First-principles data

Formula  Space group  Functional  Result
Au (100) on top of Cu3Sn (001)  -  r2SCAN+rVV10  interfacial work of separation 2.20 J/m^2; minimum atom–atom distance between film and substrate 2.54 Å; work function of Au minus that of Cu3Sn 0.59 eV
CaCuHg2F8  #2  r2SCAN shifted to the HSE06 gap  index of refraction at 589 nm along a principal axis tilted 40° from b 1.61; refractive index at 589 nm at 36° to the c axis 1.64; refractive index at 589 nm for light polarized at 44° to a 1.66